First-principles data

SrMg2VF8 (Cmmm, No. 65)
functional: hybrid DFT (HSE06)
calculated bandgap energy: 3.81 eV

Ta2Sn (P63/mmc, No. 194), cell parameters taken from Ta2Al
functional: DFT (r2SCAN)
calculated bandgap energy: 0.00 eV

Li3Mn2ZrSe6 (C2/m, No. 12)
functional: hybrid DFT (HSE06)
calculated bandgap energy: 0.00 eV

La2Hf2O7 (Cmc21)
functional: hybrid DFT (HSE06)
calculated bandgap energy: 5.67 eV
lab value: La2Hf2O7 (pyrochlore, Fd-3m): optical gap = 5.55 eV (film, indirect, annealed at 950 C, transmittance Tauc plot)

Ir2OS3 (P21/c, No. 14)
functional: r²SCAN+rVV10
calculated bandgap energy: 1.15 eV

BeGa2S4 (I-42m)
functional: hybrid DFT (HSE06)
calculated bandgap energy: 3.43 eV

SrB2O4 (R-3c)
functional: hybrid DFT (HSE06)
calculated bandgap energy: 6.75 eV

Al4As2S3 (Pna21)
functional: hybrid DFT (HSE06)
calculated bandgap energy: 3.43 eV

KCdCoCl5 (C2/c, No. 15)
functional: hybrid DFT (HSE06)
calculated bandgap energy: 4.54 eV

Ta2SnO6 (C2/c, No. 15)
functional: hybrid DFT (HSE06)
calculated bandgap energy: 3.13 eV

Te (tellurium) (Pm-3m, No. 221), (111) surface plane, film 10.9 angstroms in thickness
functional: HSE12s+SOC
calculated bandgap energy: 0.00 eV
lab value: bulk Te (helical chains): band gap = 0.33 eV

Ni3P2Se8 (P-3m1)
functional: hybrid DFT (HSE06)
calculated bandgap energy: 1.40 eV